First-principles data

Formula & Symmetry & Functional & Permittivity at 633 nm (ε1) & Permittivity at 633 nm (ε2) \\
\hline
ScRuIn5 & P4/mmm & DFT (r2SCAN) & 3.2 & 21 \\
ZrTaFeRu & P4mm, #99 & DFT (r2SCAN) & 7.7 & 25 \\
ordered HfSb0.5As0.5 & R3m, #160 & DFT (r2SCAN) & 6.4 & 20 \\
Y4Pt3 & R-3, #148 & DFT (r2SCAN) & -5.6 & 16 \\
La2Au17 & R-3m, #166 & DFT (r2SCAN) & -8.5 & 12 \\
Sr3In2Sn & Cmmm & DFT (r2SCAN) & -8.7 & 10 \\